DFT results

Within r2SCAN+rVV10, P4/mbm YB4(110) on Fm-3m CaF2(111) is found to have a shortest distance across of 1.49 Å and an interface dipole of 1.78 eV.
Within r2SCAN, cubic Ag3BiO4 (silver bismuth oxide) (space group P-43n) is found to have a field gradient Vzz (Ag) of 13.3 ×10²¹ V/m², a field gradient's asymmetry (Ag) of 0.00, a field gradient Vzz (Bi) of 0.00 ×10²¹ V/m², a field gradient Vzz (O) of -3.95 ×10²¹ V/m², a field gradient's asymmetry (O) of 0.00 and a quadrupole coupling size (O) of 2.45 MHz.
tetragonal Sr-Eu-Al compound Sr2EuAl (space group P4mm) was studied in SevenNet-0 (machine-learned potential), where its lowest optical phonon at the zone centre (negative if imaginary) equals 45.21 cm⁻¹.
Within PBEsol, Fe6BSi2 (space group P-62m) is found to have a bulk modulus of 217 GPa.